Calculated properties

LiSr2CuAs2 (lithium strontium copper arsenide) (P-6m2, #187) by r2SCAN+rVV10, averaged at 300 K => mean hole mass 0.291 mₑ
Mg2AsI (R-3m, #166) by r2SCAN+rVV10, averaged at 300 K => mean hole mass 1.306 mₑ